First-principles data

## PbAgO2 (P4/mmm, no. 123)
PBEsol results
cell volume: 59.58 Å³
number of atoms in the cell: 4

## Rh6In3Sn2B2 (P-62m, no. 189)
r²SCAN results
cell volume (13 atoms): 209.8 Å³
volume per atom: 16.14 Å³

## Y5GeSi2 (I4/mcm, no. 140)
r²SCAN results
cell volume (Z = 4): 784.0 Å³
volume per atom: 24.50 Å³

## Tl2Cu3FeTe4 (C222, no. 21)
r²SCAN+rVV10 results
cell volume (20 atoms): 498.4 Å³